DFT results

According to mBEEF, Nb3WSe6 [R3, No. 146] (remark: doubtful: it includes the strain energy of another functional's geometry) has an energy of formation of -0.45 eV per atom. At the r2SCAN+rVV10 level, CuCd2BSe4 [I-42m, No. 121] shows an energy of formation of -0.39 eV per atom. According to DFT (r2SCAN), Cd2PbZnSTe3 [Amm2, No. 38] has a calculated smallest direct gap of 0.672 eV. At the r2SCAN + spin-orbit coupling level, electron carriers in Zn4P6N12S [I-43m, No. 217] shows a Seebeck coefficient at 600 K (doping 1e+18 per cm³) of -566 μV/K, a Seebeck coefficient at 600 K (doping 1e+19 per cm³) of -370 μV/K, a Seebeck coefficient at 600 K (doping 1e+20 per cm³) of -188 μV/K and a Seebeck coefficient at 600 K (doping 1e+21 per cm³) of -96 μV/K. At the PET-OMAD-S (machine-learned potential) level, a neutral S vacancy (next to 1 Hf and 2 Ti) in HfTiS2Se2 [Pm] (24-atom cell, from the pure elements) (remark: doubtful: it includes the strain energy of another functional's geometry) shows a defect formation energy of 2.10 eV. According to DFT (r2SCAN), Sc2S3 [C2/c, No. 15] (at 300 K) has a cubic forces at classical thermal displacements percent of harmonic of 17, a four phonon percent of heat carrying phonons scattering of 5 and a tunnelling percent of conductivity of 5. At the DFT (r2SCAN) level, PdInF5 [C2221, No. 20] shows a largest atomic moment of 1.39 μB, a magnetisation of 0.00 T and a lead of parallel spins over the best other order of -43 meV per magnetic atom. At the HSE06 + spin-orbit coupling level, holes in Al2MoO6 [P42/mnm] shows a Seebeck coefficient at 600 K (doping 1e+18 per cm³) of 649 μV/K, a Seebeck coefficient at 600 K (doping 1e+19 per cm³) of 451 μV/K, a Seebeck coefficient at 600 K (doping 1e+20 per cm³) of 257 μV/K and a Seebeck coefficient at 600 K (doping 1e+21 per cm³) of 91 μV/K. At the DFT (r2SCAN) level, La2AgSn2 [C2/m, No. 12] shows an electrons per atom (filled shells, Sn 5s) of 1.4, a band centre from the Fermi level (filled shells, Sn 5s) of -7.56 eV, an electrons per atom (filled shells, Sn 5p) of 3.0 and a band centre from the Fermi level (filled shells, Sn 5p) of -2.23 eV. According to DFT (r2SCAN), ThNpS3 [Pnma, No. 62] has a states at Fermi level with spin-orbit coupling of 0.10 per eV per atom. According to DFT (r2SCAN), Ca3Zn6Sn5 [Pmmn] has an electrons per atom (filled shells, Zn 3d) of 10, a band centre from the Fermi level (filled shells, Zn 3d) of -7.77 eV, an electrons per atom (filled shells, Sn 5s) of 1.7, a band centre from the Fermi level (filled shells, Sn 5s) of -7.53 eV, an electrons per atom (filled shells, Sn 5p) of 3.8 and a band centre from the Fermi level (filled shells, Sn 5p) of -2.69 eV. At the PBE0 level, a vacancy of Si next to interstitial O in β-Si3N4 [P63/m] (remark: the host may rearrange around v_Si–O_i(-5); v_Si–O_i(-5) may not be converged; v_Si–O_i can rearrange into a lower defect; v_Si can rearrange into a lower defect; the host may rearrange around O_i(-2)) shows a binding energy (positive if they attract) (v_Si(-3) + O_i(-2) → v_Si–O_i(-5)) of -1.02 eV. At the hybrid DFT (HSE06) level, the (100) surface of BaLa2PtO5 [P4/mbm] (ending in La over 2 O, from the bulk band edges) (remark: The ionisation energy lies outside the usual range, so it may be wrong) shows a surface electron affinity of -1.67 eV. According to r2SCAN+rVV10, Ba3Cd2As2F4 [I4/mmm, No. 139] has a shear modulus of 29 GPa and a Young's modulus of 75 GPa. At the DFT (r2SCAN) level, Mo3Mn [Pm-3n] shows a field gradient Vzz (Mo) of 10.5 ×10²¹ V/m², a field gradient's asymmetry (Mo) of 0.03, a quadrupole coupling size (Mo) of 5.60 MHz, a highest NQR line (Mo) of 1.68 MHz and a field gradient Vzz (Mn) of 0.00 ×10²¹ V/m². According to DFT (r2SCAN), PtZn3 [Cm, No. 8] has a shear modulus of 57 GPa and a Young's modulus of 151 GPa. According to r2SCAN+rVV10, CuBrCl [Cmc21] has a calculated least direct gap of 0.99 eV. At the r2SCAN+rVV10 level, Fe3CoB2 [Fmm2, No. 42] shows a net moment of 1.39 μB per atom. At the DFT (r2SCAN) level, CuGe12Si16P3 [P1] shows a volume of 20.7 Å³ per atom. At the DFT (r2SCAN) level, cubic perovskite BaNbO3 [Pm-3m, No. 221] (at 600 K) (remark: metallic, and in good metals electrons carry most of the heat; by r2SCAN, their part is 74 W/(m K) at 300 K; the lattice part leaves out scattering by electrons, so may be too high) shows a lattice thermal conductivity of 5.6 W/(m K), an isotopically pure lattice thermal conductivity of 5.6 W/(m K), a lattice thermal conductivity in 100 nm grains of 4.3 W/(m K), a lattice thermal diffusivity of 2.0 mm²/s, an isochoric heat capacity of 2.84 MJ/(m³ K) and a heat capacity weighted anharmonic linewidth percent of frequency of 3.0. At the DFT (r2SCAN) level, Hf3RhCu2Al3 [P-62m, No. 189] shows a unscreened plasma energy of free electrons of 3.31 eV, a least unscreened plasma energy over polarisations of 2.75 eV, a lowest plasmon of 15.93 eV, a sunlight absorbed by an opaque piece of 46 %, a daylight through a 10 nm film of 28 % and a width of hyperbolic range of 0.00 eV. At the DFT (r2SCAN) level, Au6Zn8In [R-3] shows a states at the Fermi level per eV per atom of its element (Au 5d) of 0.055, a states at the Fermi level per eV per atom of its element (Zn 3d) of 0.006, a states at the Fermi level per eV per atom of its element (In 5s) of 0.078 and a states at the Fermi level per eV per atom of its element (In 5p) of 0.53. At the r2SCAN+rVV10 level, Rb2K3LiI6 [C2/m, No. 12] shows an energy above hull of 42 meV/atom, a cohesive energy of 2.84 eV/atom, a density of 3.46 g/cm³ and a formation energy with spin-orbit coupling of -1.595 eV/atom. According to r2SCAN+rVV10, C4H2Cl2N2 [P21/c, No. 14] has an energy above hull of 240 meV/atom, a cohesive energy of 4.81 eV/atom and a density of 1.83 g/cm³. According to DFT (r2SCAN), HgBeS2 [I-42d, No. 122] has a nearest neighbours (Be–S) of 2.12 Å and a nearest neighbours (Hg–S) of 2.56 Å. At the PBEsol+DMFT level, D019 Fe3Ge [P63/mmc, No. 194] (-3.6% biaxial strain in the (0001) plane, other dimensions held) shows a largest lasting moment of a d shell in the paramagnet of 1.083 μB, a largest instantaneous moment of a d shell of 1.988 μB and a mass enhancement of the quasiparticles of 2.756. According to DFT (r2SCAN), Sc4GaSbO [Cmcm, No. 63] has a states at the Fermi level of 0.57 per eV per atom. According to DFT (r2SCAN), Ba2Cu2Cd2S5 [C2/m, No. 12] has an energy of formation of -1.27 eV per atom. According to HISS, In2BNP2 [Cm] (-2.25% uniaxial strain along [001]) has a calculated smallest direct gap of 1.253 eV, an energy relative to the unstrained cell of 3.739 meV/atom and a uniaxial stress, positive in tension of -3.133 GPa. According to DFT (r2SCAN), BaAgIn [Pnma, No. 62] has a calculated band gap of 0.00 eV. According to PET-MAD-S 1.6 (machine-learned potential), Tl2SbBi [I-42d, No. 122] (remark: metallic, and in good metals electrons carry most of the heat; the lattice part leaves out scattering by electrons, so may be too high) has a lowest optical phonon at the zone centre (negative if imaginary) of 14.22 cm⁻¹, a mean lattice thermal conductivity at 300 K of 0.785 W/(m K), a lattice thermal conductivity across the c axis at 300 K of 0.824 W/(m K), a lattice thermal conductivity along the c axis at 300 K of 0.707 W/(m K) and a mean lattice thermal conductivity at 300 K with a single isotope of each element of 0.785 W/(m K). At the DFT (r2SCAN) level, Ba4PdZn3 [Pmm2, No. 25] shows an electron phonon coupling lambda of 0.72, a three lowest branches share of lambda of 40 %, a superconducting temperature of 1.7 K, a superconducting temperature anisotropic of 1.8 K, a superconducting temperature by McMillan's formula of 1.9 K and a superconducting temperature by Allen and Dynes formula of 1.9 K.